r²SCAN+rVV10 predicts that the (100) surface of C2H4CuN8O2 (P-1) (ending in H over 2 N) has a m_loc of the uppermost Cu sites of 0.68 Bohr magnetons. r2SCAN predicts that a (001)-oriented tetragonal FeCo₃Ga₂ surface (P4/mmm, no. 123) (terminated by half a layer of Co over Ga, Co and Fe) has a m_loc of the uppermost Co sites of 1.52 Bohr magnetons and a m_loc of the uppermost Fe sites of 3.07 Bohr magnetons. r²SCAN+U gives the (010) surface of MnHfSb2O8 (Cmmm) (ending in 2 O over MnHfSb2O4) a m_loc of the uppermost Mn sites of 4.19 Bohr magnetons. r2SCAN gives a (120)-oriented triclinic Cu₅O₄(PO₄)₂ surface (P-1, no. 2) (terminated by half a layer of O over O, half a layer of O and CuO₂P) a m_loc of the uppermost Cu sites of 0.10 Bohr magnetons.